Calculated properties

1. InLa$_{3}$Y (space group Cmcm): r²SCAN volume of the unit cell (Z = 4) 649.8 Å³
2. AuY$_{2}$ (space group Pnma): r²SCAN volume of the unit cell 317.2 Å³, number of formula units Z 4
3. AlO$_{3}$V (space group R3c): r²SCAN+rVV10 volume of the unit cell (hexagonal axes) 277.2 Å³, number of atoms in the cell 30
4. Fe$_{6}$HfSn$_{3}$Ti$_{2}$ (space group Immm): PET-OMat-S (machine-learned potential) volume of the unit cell 340.0 Å³, number of atoms in the cell 24